AsCaIO₂ (space group No. 11) | r2SCAN | unit-cell volume: 205.7 Å³ | number of formula units Z: 2 | volume per atom: 20.57 Å³
R8 silicon | PET-OMAD-S (machine-learned potential) | unit-cell volume (hexagonal axes, 24 atoms): 423.0 Å³ | volume per atom: 17.62 Å³
Ag₃AuCs₂Rb₂S₂Se₂ (space group No. 1) | PBEsol (remark: doubtful: it relaxed to a cell whose proportions differ from the given one's by over 8%) | volume of the conventional unit cell: 433.0 Å³ | number of formula units Z: 1 | volume per atom: 36.08 Å³
Bi4S3Te3 (space group C2/m) | PBE+D3(BJ) | unit cell volume: 606.4 Å³ | number of formula units Z: 2
Ti3Mo5 (space group P4/mmm) | EAM (force field) | conventional cell volume: 129.2 Å³ | number of atoms in the cell: 8
RuIr7 (space group Fm-3m) | LDA | unit cell volume (32 atoms): 443.9 Å³ | volume per atom: 13.87 Å³
Cu₂Ni₂P₄Sr₃ (space group No. 164) | r2SCAN | unit-cell volume: 211.1 Å³ | number of formula units Z: 1
HfPt₂S₁₂Ta₂Ti (space group No. 1) | rev-vdW-DF2 (remark: doubtful: it relaxed to a cell whose proportions differ from the given one's by over 8%) | volume of the conventional unit cell: 355.6 Å³ | number of atoms in the cell: 18
O₁₀TaV₃ (space group No. 1) | PET-OMat-S+D3(BJ) (machine-learned potential) | cell volume: 152.3 Å³ | number of atoms in the cell: 14 | volume per atom: 10.88 Å³
AgCo₃N (space group No. 221) | r2SCAN | conventional cell volume (Z = 1): 55.70 Å³ | volume per atom: 11.14 Å³
Cu₂Nb₃O₁₁Ta (space group No. 15) | r²SCAN+U | cell volume V (Z = 4): 837.8 Å³
LuSSeY (space group No. 160) | PBEsol | unit cell volume (hexagonal axes): 251.8 Å³ | number of formula units Z: 3 | volume per atom: 20.98 Å³
AgCuEuGe₂ (space group No. 22) | PBEsol | conventional cell volume (20 atoms): 371.5 Å³
MnO₆Pt₃ (space group No. 65) | r²SCAN+U | volume of the conventional unit cell (Z = 2): 228.8 Å³ | volume per atom: 11.44 Å³
GaIPo (space group No. 160) | r²SCAN+rVV10 | unit cell volume (hexagonal axes): 327.5 Å³ | number of atoms in the cell: 9
AlAs₂B (space group No. 8) | PBEsol | unit-cell volume (24 atoms): 450.7 Å³
Cs₄Hf₃O₉ (space group No. 11) | r2SCAN | cell volume V: 625.9 Å³ | number of formula units Z: 2
Rb3PtO2 (space group P42/mnm) | SevenNet-0+D3(BJ) (machine-learned potential) | unit cell volume: 297.8 Å³ | number of formula units Z: 2
zinc blende ZnS (space group No. 216) | PBEsol+D3(BJ) | volume of the conventional unit cell: 149.7 Å³ | number of formula units Z: 4 | volume per atom: 18.72 Å³
Ag₂F₇NO (space group No. 5) | r²SCAN+rVV10 | cell volume V (Z = 2): 338.1 Å³
NiSc (space group No. 221) | r²SCAN+rVV10 | unit cell volume (2 atoms): 30.85 Å³
rock salt cesium fluoride (space group No. 225) | r²SCAN0 | volume of the conventional unit cell (Z = 4): 214.3 Å³
RbCd2BO3Cl2 (space group R32) | HSE06 | cell volume (hexagonal axes): 698.2 Å³ | number of formula units Z: 3
Ag₆InMg₈ (space group No. 148) | r2SCAN | cell volume V (hexagonal axes): 942.3 Å³ | number of formula units Z: 3 | volume per atom: 20.94 Å³
AsCd₇GdSe₈Te₇Zn₈ (space group No. 160) | r²SCANh | unit-cell volume (hexagonal axes, Z = 3): 2756 Å³
AlGaNSb (space group No. 26) | PET-OMat-S (machine-learned potential) | volume of the unit cell: 150.5 Å³ | number of formula units Z: 2
Ag₄Sr₃Zn₄ (space group No. 71) | r2SCAN | cell volume V (Z = 2): 528.9 Å³
Pm3Nb2N6 (space group I4/mmm) | r2SCAN | unit-cell volume: 318.1 Å³ | number of formula units Z: 2 | volume per atom: 14.46 Å³
Al₂LaNi₄Y₂ (space group No. 12) | r2SCAN | unit-cell volume (Z = 2): 334.4 Å³
AlGeKO₄ (space group No. 173) | PBE | unit cell volume (14 atoms): 223.7 Å³
InGaAlBAs4 (space group I-4) | rev-vdW-DF2 | unit cell volume: 354.4 Å³ | number of formula units Z: 2
BaGa₂Se₄ (space group No. 66) | r²SCAN+rVV10 | unit-cell volume (Z = 4): 801.6 Å³ | volume per atom: 28.63 Å³